| compound | symmetry | functional | result |
|---|---|---|---|
| CaGa2SiN4 | I-42m | r2SCAN | conventional cell volume 186.9 Å³; number of formula units Z 2 |
| YbVO₄ | I4₁/amd | r2SCAN | conventional cell volume 309.1 Å³; number of atoms in the cell 24 |
| rhombohedral BaTiO3 | R3m | MACE-MPA-0+D3(BJ) (machine-learned potential) | conventional cell volume (hexagonal axes) 196.6 Å³; number of atoms in the cell 15 |
| SrSnGeO5 | C2/c | HSE06 | conventional cell volume (32 atoms) 434.2 Å³ |
| CaLaMg | I4mm | SevenNet-l3i5 (machine-learned potential) | conventional cell volume (6 atoms) 207.7 Å³ |
| SnGe₂SeS₂ | Cm | HSE06 | conventional cell volume 280.0 Å³; number of atoms in the cell 12; volume per atom 23.33 Å³ |
| ErBi₂O₄I | P4/mmm | r2SCAN+rVV10 | conventional cell volume 143.5 Å³; number of formula units Z 1 |
| K₃Cu₃P₂ | R-3m | LDA | conventional cell volume (hexagonal axes) 509.6 Å³; number of atoms in the cell 24; volume per atom 21.23 Å³ |
| Cs₂TaF₄ | Fmmm | r2SCAN+D3(BJ) | conventional cell volume (28 atoms) 548.7 Å³ |
| KCu5V3O13 | P-1 | r2SCAN+U | conventional cell volume 529.8 Å³; number of atoms in the cell 44 |
| Al2CO | P-4m2 | PBEsol | conventional cell volume (Z = 1) 44.40 Å³ |
| K₂AlHF₄ | P4/mmm | HSE06 | conventional cell volume 128.9 Å³; number of atoms in the cell 8 |
| Li2TaNbO6 | Imm2 | MACE-MPA-0 (machine-learned potential) | conventional cell volume 257.6 Å³; number of atoms in the cell 20 |
| Pd₄GeSn | P-6m2 | rSCAN | conventional cell volume 95.05 Å³; number of formula units Z 1; volume per atom 15.84 Å³ |
| BiIrTe | R3 | rev-vdW-DF2 | conventional cell volume (hexagonal axes, 36 atoms) 855.0 Å³ |
| AgInSb | Ima2 | PET-OMAD-S (machine-learned potential) | conventional cell volume (Z = 4) 270.5 Å³ |